Simulation summary

formula  symmetry  theory  remark  result
FeAg$_{2}$O$_{4}$  Fd-3m  DFT-r2SCAN  -  cell volume (Z = 8) 702.8 Å³; volume per atom 12.55 Å³
ordered Mg$_{0.25}$Cd$_{0.25}$Zn$_{0.5}$O  Pm  MACE-MPA-0 (machine-learned potential)  -  cell volume 112.5 Å³; number of atoms in the cell 8
Rb$_{2}$TeI$_{2}$Br$_{4}$  I4/m  r2SCAN+rVV10  -  cell volume (18 atoms) 666.0 Å³
Sr2Pt4In3  Cmce  DFT-r2SCAN  -  cell volume (36 atoms) 777.6 Å³; volume per atom 21.60 Å³
BiRe2O6  C2/c  DFT-r2SCAN  -  cell volume (Z = 4) 438.5 Å³; volume per atom 12.18 Å³
Cd$_{3}$STe$_{2}$  Imm2  DFT-r2SCAN  -  cell volume 380.0 Å³; number of formula units Z 2
FeCu2  P21/m  SevenNet-l3i5 (machine-learned potential)  not the ground state  cell volume (6 atoms) 70.60 Å³; volume per atom 11.77 Å³
CuCdAlSe3  Cm  DFT-r2SCAN  -  cell volume 286.1 Å³; number of formula units Z 2; volume per atom 23.84 Å³
Au$_{2}$Pd$_{2}$Ti  C2/m  DFT-r2SCAN  -  cell volume 158.7 Å³; number of atoms in the cell 10
1T-titanium ditelluride  -  vdW-DF3-opt2  -  cell volume 78.90 Å³; number of atoms in the cell 3
Fe2GeS2Se  Pc  DFT-PBEsol  -  cell volume 170.5 Å³; number of atoms in the cell 12
Cs3ScBr6  Fm-3m  DFT-PBEsol  -  cell volume 1676 Å³; number of formula units Z 4